Simulation summary

Compound  Symmetry  Method  Result
Cu6InO8  Fm-3m  r2SCAN  mean atoms-in-molecules (AIM) basin volume for Cu 14.0 Å3; mean atoms-in-molecules (AIM) basin volume for In 10.9 Å3; mean atoms-in-molecules (AIM) basin volume for O 11.5 Å3
KBi2CuS4  Cmc21  r2SCAN  mean atoms-in-molecules (AIM) basin volume for K 21.4 Å3; mean atoms-in-molecules (AIM) basin volume for Bi 22.3 Å3; mean atoms-in-molecules (AIM) basin volume for Cu 14.4 Å3; mean atoms-in-molecules (AIM) basin volume for S 29.7 Å3
Cs2SnIBr5  I4mm  r2SCAN+rVV10  mean atoms-in-molecules (AIM) basin volume for Cs 38.1 Å3; mean atoms-in-molecules (AIM) basin volume for Sn 15.0 Å3; mean atoms-in-molecules (AIM) basin volume for I 44.8 Å3; mean atoms-in-molecules (AIM) basin volume for Br 38.4 Å3
La2PdPt3Ga4  P-4m2  r2SCAN  mean atoms-in-molecules (AIM) basin volume for La 21.3 Å3; mean atoms-in-molecules (AIM) basin volume for Pd 20.1 Å3; mean atoms-in-molecules (AIM) basin volume for Pt 25.0 Å3; mean atoms-in-molecules (AIM) basin volume for Ga 14.4 Å3
Bi2MgSe4  R-3m  r2SCAN+rVV10  mean atoms-in-molecules (AIM) basin volume for Mg 6.4 Å3; mean atoms-in-molecules (AIM) basin volume for Bi 23.8 Å3; mean atoms-in-molecules (AIM) basin volume for Se 33.2 Å3
Ag8InAl2  P-1  r2SCAN  mean atoms-in-molecules (AIM) basin volume for Ag 19.5 Å3; mean atoms-in-molecules (AIM) basin volume for In 19.2 Å3; mean atoms-in-molecules (AIM) basin volume for Al 10.1 Å3
CoSn2  Cmce  r2SCAN  mean atoms-in-molecules (AIM) basin volume for Co 14.2 Å3; mean atoms-in-molecules (AIM) basin volume for Sn 21.1 Å3
Zr3Mn6P5  Pmmn  r2SCAN  mean atoms-in-molecules (AIM) basin volume for Zr 13.6 Å3; mean atoms-in-molecules (AIM) basin volume for Mn 11.4 Å3; mean atoms-in-molecules (AIM) basin volume for P 17.6 Å3
PdVS2  R3m  r2SCAN  mean atoms-in-molecules (AIM) basin volume for Pd 17.7 Å3; mean atoms-in-molecules (AIM) basin volume for V 9.2 Å3; mean atoms-in-molecules (AIM) basin volume for S 17.9 Å3